C10H8CdN6S2 in Cmce, S vacancy, in equilibrium with the phases into which the crystal would decompose
functional: r2SCAN+rVV10 with HSE06 band edges
charge-state 0 formation energy (E_F at the VB maximum): 1.13 eV

Hf2(CN2)N2 in P-3m1, interstitial Cu, in the growth that favours it most
functional: r2SCAN with HSE06 band edges
charge-state 0 formation energy (E_F at the VB maximum): 3.73 eV
charge-state -1 formation energy (E_F at the VB maximum): 5.91 eV

Tb2SiCl2 in P-3m1, P on Si's site, in the growth that favours it most
functional: r2SCAN+rVV10 with HSE06 band edges
remark: Its formation energy is below zero at every Fermi level, so either the crystal takes up this defect in bulk, or a competing phase that would limit it isn't listed
charge-state +1 formation energy (E_F at the VB maximum): -0.37 eV
charge-state 0 formation energy (E_F at the VB maximum): -0.18 eV

SrCuSF in P4/nmm, S vacancy, in the growth that favours it most
functional: r2SCAN with HSE06 band edges
charge-state 0 formation energy (E_F at the VB maximum): 2.36 eV
charge-state -1 formation energy (E_F at the VB maximum): 5.12 eV
charge-state -2 formation energy (E_F at the VB maximum): 7.92 eV

CuIn3P2Te2 in P-4m2, P vacancy, in the growth that favours it most
functional: r2SCAN+rVV10 with HSE06 band edges
charge-state -1 formation energy (E_F at the VB maximum): 2.75 eV
charge-state -2 formation energy (E_F at the VB maximum): 3.90 eV
charge-state -3 formation energy (E_F at the VB maximum): 5.12 eV

ordered Mg0.5Zn0.5O in #166, H_i defect, Δμ at the growth limit of lowest defect ΔH_f
functional: r2SCAN with HSE06 band edges
remark: further charges may be stable
charge-state +1 formation energy (E_F at the VB maximum): -0.87 eV
charge-state -1 formation energy (E_F at the VB maximum): 7.64 eV

Ga4O8Si in #12, Vac_O defect, Wyckoff position 4i (0.35, 0, 0.54), at the chemical potential limit that most favours the defect
functional: r2SCAN with HSE06 band edges
remark: further charges may be stable
charge-state +2 formation energy (E_F at the VB maximum): -3.84 eV
charge-state +1 formation energy (E_F at the VB maximum): -0.66 eV
charge-state 0 formation energy (E_F at the VB maximum): 1.72 eV

Li2W2O7 in P-1, Zn on Li's site, site 2i at 0.14 0.5 0.77, in the growth that favours it most
functional: r2SCAN with HSE06 band edges
remark: further charges may be stable
charge-state +1 formation energy (E_F at the VB maximum): -3.06 eV
charge-state 0 formation energy (E_F at the VB maximum): 0.62 eV

ordered MgTe0.5Se0.5 in #8, Cr_Mg defect, 2a site (0.23, 0, 0.74), most favorable growth conditions for the defect
functional: r2SCAN+rVV10 with HSE06 band edges
charge-state +2 formation energy (E_F at the VB maximum): 0.37 eV
charge-state +1 formation energy (E_F at the VB maximum): 0.21 eV
charge-state 0 formation energy (E_F at the VB maximum): 1.00 eV
charge-state -1 formation energy (E_F at the VB maximum): 3.09 eV
charge-state -2 formation energy (E_F at the VB maximum): 7.08 eV

BaRh2Si9 in C2/c, Sb on Si's site, site 4e at 0 0.75 0.25, in the growth that favours it most
functional: r2SCAN with HSE06 band edges
remark: further charges may be stable
charge-state +1 formation energy (E_F at the VB maximum): 1.67 eV
charge-state 0 formation energy (E_F at the VB maximum): 2.00 eV

cubic O3Y2, Mn_i defect, Δμ at the growth limit of lowest defect ΔH_f
functional: r2SCAN with HSE06 band edges
charge-state +5 formation energy (E_F at the VB maximum): -6.56 eV
charge-state +3 formation energy (E_F at the VB maximum): -5.80 eV
charge-state +2 formation energy (E_F at the VB maximum): -4.03 eV
charge-state 0 formation energy (E_F at the VB maximum): 5.07 eV

La2Zr2O7 in C2/m, Zr on La's site, in the growth that favours it most
functional: r2SCAN with HSE06 band edges
remark: further charges may be stable
charge-state +1 formation energy (E_F at the VB maximum): -3.83 eV
charge-state 0 formation energy (E_F at the VB maximum): 1.02 eV
charge-state -1 formation energy (E_F at the VB maximum): 6.94 eV
charge-state -2 formation energy (E_F at the VB maximum): 12.74 eV
charge-state -3 formation energy (E_F at the VB maximum): 18.49 eV

β-Ga2O3, O_i defect, Δμ at the growth limit of lowest defect ΔH_f
functional: r2SCAN with HSE06 band edges
charge-state +1 formation energy (E_F at the VB maximum): 2.15 eV
charge-state 0 formation energy (E_F at the VB maximum): 3.51 eV
charge-state -1 formation energy (E_F at the VB maximum): 6.63 eV
charge-state -2 formation energy (E_F at the VB maximum): 9.79 eV

Ag4O4Si in #86, C_O defect, chemical potential limit: equilibrium with host decomposition phases
functional: r2SCAN with HSE06 band edges
charge-state +2 formation energy (E_F at the VB maximum): 8.76 eV
charge-state -1 formation energy (E_F at the VB maximum): 10.93 eV
charge-state -2 formation energy (E_F at the VB maximum): 13.16 eV

β-Ca3N2, O_N defect, Δμ at the growth limit of lowest defect ΔH_f
functional: r2SCAN with HSE06 band edges
remark: further charges may be stable
charge-state +1 formation energy (E_F at the VB maximum): -0.92 eV
charge-state 0 formation energy (E_F at the VB maximum): 0.78 eV

F7K3Zn2 in #139, Ba_K defect, 2a site (0, 0, 0), most favorable growth conditions for the defect
functional: r2SCAN with HSE06 band edges
remark: further charges may be stable
charge-state +1 formation energy (E_F at the VB maximum): -3.93 eV